Task: estimate the HSE06 result for CrMnO$_{4}$(112) (space group Cmcm) (O-terminated, with O, O and CrO beneath, from the bulk band edges).
Answer: surface electron affinity χ 5.55 eV

Task: estimate the r²SCAN result for AuPtW (space group P4/nmm).
Answer: DOS near E$_{F}$ (about ±0.4 eV) 0.411 states/eV per atom

Task: estimate the r²SCAN result for MgBi$_{4}$O$_{9}$ (space group P2/c).
Answer: calculated density 8.38 g cm⁻³, energy relative to the most stable decomposition products 68 meV/atom and E$_{coh}$ 3.90 eV per atom

Q: What does r2SCAN with HSE06 band edges give for the V$_{\mathrm{Ti}}$ defect in TiPdO$_{4}$ (space group I4$_{1}$md) (in equilibrium with the phases into which the crystal would decompose)?
A: The defect formation energy at the valence band maximum (q = +1) is 3.60 eV, the defect formation energy at the valence band maximum (q = 0) is 4.68 eV, the defect formation energy at the valence band maximum (q = -1) is 5.81 eV, the defect formation energy at the valence band maximum (q = -3) is 8.36 eV and the defect formation energy at the valence band maximum (q = -4) is 9.90 eV.

Task: estimate the r2SCAN+U result for CaScCr2O8 (space group I-4m2).
Answer: lightness in the CIE L*a*b* color space 51, color coordinate a* 0.00, b* value -6 and C* (CIELAB color) 6

Q: What does r2SCAN+rVV10 shifted to the HSE06 gap give for C$_{12}$H$_{12}$O$_{6}$P$_{2}$ (space group P2$_{1}$/c)?
A: The refractive index along the b axis at 589 nm is 1.65, the n at 589 nm along the indicatrix axis 30° from the crystallographic c axis is 1.85 and the real part of the refractive index at 589 nm with the electric field 20° off the a axis is 2.19.

Task: estimate the AMSET without the carriers' screening of phonons (r2SCAN's bands fitted to HSE06's, with spin-orbit coupling) result for MgCu$_{2}$SiTe$_{4}$ (space group I$\bar{4}$2m) (temperature: 600, bands: hse06, carriers: electrons, doping: 19).
Answer: AMSET-predicted Seebeck coefficient α at 600 K for 10¹⁹ cm⁻³ electron doping -323 uV/K

Task: estimate the r²SCAN result for largely disordered IrSr on top of a-Al$_{2}$O$_{3}$ (remark: a learned potential made the glass).
Answer: separated-electrode WF 2.558 eV and work per unit area to separate the interface without relaxation 3.081 J/m2